First-principles data

## Sc3InN4 (space group I4/mmm, no. 139)
MACE-MPA-0 (machine-learned potential) results
unit cell volume (16 atoms): 188.6 Å³

## ZrTa2O7 (space group P21/c, no. 14)
r2SCAN+rVV10 results
unit cell volume: 472.0 Å³
number of atoms in the cell: 40
volume per atom: 11.80 Å³

## cubic SrSnO3 (space group Pm-3m)
DFT-LDA results
unit cell volume: 65.08 Å³
number of atoms in the cell: 5

## Ta6CrOsRu4 (space group Immm, no. 71)
DFT (PBEsol) results
unit cell volume (24 atoms): 367.4 Å³

## Sc4HfSiO4(AsO4)4 (space group Imma, no. 74)
DFT (r2SCAN) results
unit cell volume (Z = 4): 1366 Å³
volume per atom: 11.38 Å³

## MoSn4S10 (space group P-3m1, no. 164)
rVV10 results
unit cell volume (Z = 1): 338.2 Å³

## K2PdBi (space group Cmcm, no. 63)
r2SCAN+rVV10 results
unit cell volume: 517.8 Å³
number of atoms in the cell: 16

## CsK2Ac3Te6 (space group C2/m)
PET-MAD-S 1.6 (machine-learned potential) results
unit cell volume: 1021 Å³
number of atoms in the cell: 24
volume per atom: 42.53 Å³

## CoAlO4 (space group Cmmm, no. 65)
r2SCAN+rVV10 results
unit cell volume: 105.5 Å³
number of atoms in the cell: 12

## KOs2O5(OH) (space group Cc, no. 9)
r2SCAN+rVV10 results
unit cell volume (40 atoms): 535.2 Å³
volume per atom: 13.38 Å³

## CdMg3STe3 (space group R3m, no. 160)
DFT (r2SCAN) results
unit cell volume (hexagonal axes): 746.2 Å³
number of atoms in the cell: 24

## Mg2ZnSn3O6 (space group Fmm2)
DFT (PBEsol) results
unit cell volume (48 atoms): 794.9 Å³